Compound & Space group & Method & Result \\
\hline
BaSn2 & P-3m1 & r2SCAN meta-GGA & linear strain along a (%) per 1% increase in volume 0.24; percent change in lattice parameter c per 1% change in volume 0.51 \\
SrPtP & P-6m2 & r2SCAN meta-GGA & solar absorptance αs (opaque) 47 %; width of the hyperbolic region 0.93 eV; ⟨ε2^inter⟩ (800–2500 nm) 8.9 \\
InVSbF6 & P3 & r²SCAN+U+rVV10 & V magnetic moment 2.22 μ_B \\
RbNpO2(CO3) & Pmn2_1 & r²SCAN+U & E_hull 0.0 meV per atom; density 4.84 g/cm3 \\